DFT results

At the r2SCAN level, PdGa2O3 [R-3m] (remark: the magnetic order is undecided) shows a net magnetic moment of 0.7 μB/formula unit.